Calculated properties

We ran r2SCAN+rVV10 on monoclinic Ba2SiTe2Se2 [P2_1/m] and found that its conduction-band effective mass is 0.74 m_0. We ran r2SCAN+rVV10 on C15H9NO4 [P-1] and found that its conduction-band effective mass is 2.10 m_0. When C10H10F4N3NbO [Cc] is calculated with r2SCAN+rVV10, the conduction-band effective mass is 7.00 m_0. We ran r2SCAN meta-GGA on monoclinic YCuSnSeS2 [Cc] and found that its conduction-band effective mass is 0.77 m_0. We ran r2SCAN meta-GGA on rhombohedral AgTaO3 [R3c] and found that its conduction-band effective mass is 0.51 m_0. When NbP2Se6 [P1] is calculated with r2SCAN+rVV10, the conduction-band effective mass is 1.70 m_0. We ran HISS on rhombohedral MgHg2ZnSe4 [R3m] and found that its conduction-band effective mass is 0.10 m_0. We ran r2SCAN+D3(BJ)-ATM on rhombohedral BeZn4Te5 [R3m] and found that its conduction-band effective mass is 0.14 m_0. When trigonal MgAg2Te2 [P-3m1] is calculated with LDA (VWN), the conduction-band effective mass is 0.05 m_0. We ran DFT (PBEsol) on tetragonal AgBiF4 [P4/mmm] and found that its conduction-band effective mass is 0.48 m_0. When tetragonal RbLiCdS2 [I-4m2] is calculated with DFT (PBEsol), the conduction-band effective mass is 0.24 m_0. We ran r2SCAN meta-GGA on monoclinic TaO2 [P2_1/c] and found that its conduction-band effective mass is 0.53 m_0. We ran HSE12 on monoclinic CsRb5Cl2Br4 [C2/m] and found that its conduction-band effective mass is 0.39 m_0. We ran r2SCAN+rVV10 on monoclinic RhIBr2 [C2/m] and found that its conduction-band effective mass is 1.90 m_0. When monoclinic Sm(IO3)3 [P2_1/c] is calculated with r2SCAN meta-GGA, the conduction-band effective mass is 4.00 m_0. We ran r2SCAN+rVV10 on CsCaSb [P4/nmm] and found that its conduction-band effective mass is 0.51 m_0. We ran HSE06 hybrid DFT on tetragonal LiZnCdGaSe4 [I-4] and found that its conduction-band effective mass is 0.17 m_0. We ran LAK on rhombohedral TlInMnSnI6 [R3] and found that its conduction-band effective mass is 0.43 m_0. We ran r2SCAN+rVV10 on triclinic C10H3Br2Cl2IN2 [P1] and found that its conduction-band effective mass is 13.00 m_0. When rhombohedral Ba4Nb2WO12 [R-3m] is calculated with HSE06 with spin-orbit coupling where it matters, over all directions, the conduction-band effective mass is 1.42 m_0. We ran r2SCAN+rVV10 on monoclinic C11H21NO4 [P2_1] and found that its conduction-band effective mass is 1.70 m_0. When triclinic Tm2(C2O4)3·6H2O [P-1] is calculated with r2SCAN+rVV10, the conduction-band effective mass is 6.70 m_0. When HgInSBr [P3m1] is calculated with r2SCAN+rVV10, the conduction-band effective mass is 0.21 m_0. When SO2 [Aea2] is calculated with r2SCAN+rVV10, the conduction-band effective mass is 2.40 m_0.